Computed values

## SrCoZn₃ (space group Pm3̄m)
r²SCAN results
EFG V_zz (Sr): 0.00 ×10²¹ V/m²
EFG V_zz (Co): 0.00 ×10²¹ V/m²
EFG V_zz (Zn): -9.43 ×10²¹ V/m²
η of the EFG at Zn: 0.00
magnitude of the Zn quadrupole coupling constant: 27.8 MHz
highest nuclear quadrupole resonance frequency of zinc: 8.35 MHz

## CaMg₃ (space group P6₃/mmc)
r²SCAN results
EFG V_zz (Ca): 0.82 ×10²¹ V/m²
η of the EFG at Ca: 0.00
magnitude of the Ca quadrupole coupling constant: 0.813 MHz
highest nuclear quadrupole resonance frequency of calcium: 0.174 MHz
EFG V_zz (Mg): 0.50 ×10²¹ V/m²
η of the EFG at Mg: 0.27

## V₅Ga₂Si (space group I4/mcm)
r²SCAN results
EFG V_zz (Ga): -3.46 ×10²¹ V/m²
η of the EFG at Ga: 0.02
magnitude of the Ga quadrupole coupling constant: 14.3 MHz
highest nuclear quadrupole resonance frequency of gallium: 7.16 MHz
EFG V_zz (Si): 1.19 ×10²¹ V/m²
η of the EFG at Si: 0.00

## Ba₄N₂ClF (space group R3̄m)
r2SCAN+rVV10 results
EFG V_zz (N): 0.72 ×10²¹ V/m²
η of the EFG at N: 0.00
magnitude of the N quadrupole coupling constant: 0.358 MHz
highest nuclear quadrupole resonance frequency of nitrogen: 0.269 MHz
EFG V_zz (Cl): 1.42 ×10²¹ V/m²
η of the EFG at Cl: 0.00

## BaMgAl (space group Pnma)
r²SCAN results
EFG V_zz (Ba): 8.75 ×10²¹ V/m²
η of the EFG at Ba: 0.59
magnitude of the Ba quadrupole coupling constant: 49.9 MHz
highest nuclear quadrupole resonance frequency of barium: 26.4 MHz
EFG V_zz (Mg): 0.10 ×10²¹ V/m²
η of the EFG at Mg: 0.93

## SrPdGe₂ (space group R3̄m)
r²SCAN results
EFG V_zz (Sr): 0.80 ×10²¹ V/m²
η of the EFG at Sr: 0.00
magnitude of the Sr quadrupole coupling constant: 5.90 MHz
highest nuclear quadrupole resonance frequency of strontium: 0.984 MHz
EFG V_zz (Pd): 4.48 ×10²¹ V/m²
η of the EFG at Pd: 0.00

## NaAg₄F₇ (space group P1)
r²SCAN results
EFG V_zz (Na): -0.63 ×10²¹ V/m²
η of the EFG at Na: 0.50
magnitude of the Na quadrupole coupling constant: 1.58 MHz
highest nuclear quadrupole resonance frequency of sodium: 0.822 MHz

## Ti₃PtGa₂ (space group P4/mmm)
r²SCAN results
EFG V_zz (Ga): -8.91 ×10²¹ V/m²
η of the EFG at Ga: 0.00
magnitude of the Ga quadrupole coupling constant: 36.9 MHz
highest nuclear quadrupole resonance frequency of gallium: 18.4 MHz

## Rh₂PtZn (space group I4̄m2)
r²SCAN results
EFG V_zz (Zn): 0.36 ×10²¹ V/m²
η of the EFG at Zn: 0.00
magnitude of the Zn quadrupole coupling constant: 1.07 MHz
highest nuclear quadrupole resonance frequency of zinc: 0.322 MHz

## K₂MoCl₂F₄ (space group C2/m)
r2SCAN+U results
EFG V_zz (K): 1.18 ×10²¹ V/m²
η of the EFG at K: 0.09
magnitude of the K quadrupole coupling constant: 1.73 MHz
highest nuclear quadrupole resonance frequency of potassium: 0.864 MHz
EFG V_zz (Mo): -6.95 ×10²¹ V/m²
η of the EFG at Mo: 0.36

## BaMoO₃(SeO₃) (space group P2₁/c)
r²SCAN results
EFG V_zz (Ba): 4.55 ×10²¹ V/m²
η of the EFG at Ba: 0.64
magnitude of the Ba quadrupole coupling constant: 26.0 MHz
highest nuclear quadrupole resonance frequency of barium: 13.9 MHz
EFG V_zz (Mo): 6.82 ×10²¹ V/m²
η of the EFG at Mo: 0.46

## SnN₂S₂ (space group C2/m)
r2SCAN+rVV10 results
EFG V_zz (Sn): 0.85 ×10²¹ V/m²
η of the EFG at Sn: 0.05
EFG V_zz (N): -11.5 ×10²¹ V/m²
η of the EFG at N: 0.01
magnitude of the N quadrupole coupling constant: 5.66 MHz
highest nuclear quadrupole resonance frequency of nitrogen: 4.25 MHz

## Ca₂VO₄Cl (space group Pbcm)
r²SCAN results
EFG V_zz (V): 4.13 ×10²¹ V/m²
η of the EFG at V: 0.02
magnitude of the V quadrupole coupling constant: 5.20 MHz
highest nuclear quadrupole resonance frequency of vanadium: 1.11 MHz
EFG V_zz (Cl): -4.45 ×10²¹ V/m²
η of the EFG at Cl: 0.27

## Y2Ni6B (space group Fm-3m)
r²SCAN results
EFG V_zz (Y): 0.00 ×10²¹ V/m²
EFG V_zz (Ni): -1.92 ×10²¹ V/m²
η of the EFG at Ni: 0.00
magnitude of the Ni quadrupole coupling constant: 7.54 MHz
highest nuclear quadrupole resonance frequency of nickel: 3.77 MHz
EFG V_zz (B): 0.00 ×10²¹ V/m²

## V₄C₂AsS (space group P6̄m2)
r²SCAN results
EFG V_zz (C): 0.42 ×10²¹ V/m²
η of the EFG at C: 0.00
EFG V_zz (As): -10.3 ×10²¹ V/m²
η of the EFG at As: 0.00
magnitude of the As quadrupole coupling constant: 77.3 MHz
highest nuclear quadrupole resonance frequency of arsenic: 38.7 MHz

## ZrBe (space group Cmcm)
r²SCAN results
EFG V_zz (Zr): 2.08 ×10²¹ V/m²
η of the EFG at Zr: 0.84
magnitude of the Zr quadrupole coupling constant: 8.84 MHz
highest nuclear quadrupole resonance frequency of zirconium: 2.40 MHz
EFG V_zz (Be): 0.35 ×10²¹ V/m²
η of the EFG at Be: 0.04

## Y₂RhIr₃ (space group R3̄m)
r²SCAN results
EFG V_zz (Y): -0.63 ×10²¹ V/m²
η of the EFG at Y: 0.00
EFG V_zz (Rh): -8.23 ×10²¹ V/m²
η of the EFG at Rh: 0.00

## Ba₃Sc₂Sb₄ (space group C2/m)
r2SCAN+rVV10 results
EFG V_zz (Sc): -2.64 ×10²¹ V/m²
η of the EFG at Sc: 0.27
magnitude of the Sc quadrupole coupling constant: 14.0 MHz
highest nuclear quadrupole resonance frequency of scandium: 2.99 MHz

## Zr₂Pd₅Pt₅ (space group C2/m)
r²SCAN results
EFG V_zz (Zr): 2.66 ×10²¹ V/m²
η of the EFG at Zr: 0.03
magnitude of the Zr quadrupole coupling constant: 11.3 MHz
highest nuclear quadrupole resonance frequency of zirconium: 3.39 MHz

## Ba₃ScTa₂O₉ (space group P3̄m1)
r²SCAN results
EFG V_zz (Sc): -0.33 ×10²¹ V/m²
η of the EFG at Sc: 0.00
magnitude of the Sc quadrupole coupling constant: 1.75 MHz
highest nuclear quadrupole resonance frequency of scandium: 0.375 MHz
EFG V_zz (Ta): 1.10 ×10²¹ V/m²
η of the EFG at Ta: 0.00

## LaRh₃Bi (space group Imma)
r²SCAN results
EFG V_zz (La): -5.07 ×10²¹ V/m²
η of the EFG at La: 0.14
magnitude of the La quadrupole coupling constant: 25.3 MHz
highest nuclear quadrupole resonance frequency of lanthanum: 5.40 MHz
EFG V_zz (Bi): 48.9 ×10²¹ V/m²
η of the EFG at Bi: 0.12

## Pd₈AlSb₂ (space group Immm)
r²SCAN results
EFG V_zz (Al): 1.03 ×10²¹ V/m²
η of the EFG at Al: 0.53
magnitude of the Al quadrupole coupling constant: 3.64 MHz
highest nuclear quadrupole resonance frequency of aluminum: 1.04 MHz
EFG V_zz (Sb): -3.54 ×10²¹ V/m²
η of the EFG at Sb: 0.40

## Ti₄ZnC₂As (space group P6̄m2)
r²SCAN results
EFG V_zz (As): -13.8 ×10²¹ V/m²
η of the EFG at As: 0.00
magnitude of the As quadrupole coupling constant: 104 MHz
highest nuclear quadrupole resonance frequency of arsenic: 52.0 MHz

## Ta₅Nb (space group Cmmm)
r²SCAN results
EFG V_zz (Nb): -0.40 ×10²¹ V/m²
η of the EFG at Nb: 0.18
magnitude of the Nb quadrupole coupling constant: 3.07 MHz
highest nuclear quadrupole resonance frequency of niobium: 0.511 MHz